First-principles data

crystal & symmetry & method & result \\
\hline
KIn3C2 & Immm & DFT (r2SCAN) & volume of the unit cell (Z = 8) 1125 Å³ \\
Si2SnGe & Cc & DFT (LDA) & volume of the unit cell 367.7 Å³; number of atoms in the cell 16 \\
Ru2CoPt4Ag intermetallic & P4/mmm & DFT-PBEsol & volume of the unit cell 114.2 Å³; number of atoms in the cell 8 \\
orthorhombic tridymite (SiO2) & C222_1 & rigid-ion Morse (force field) & volume of the unit cell (Z = 8) 364.9 Å³ \\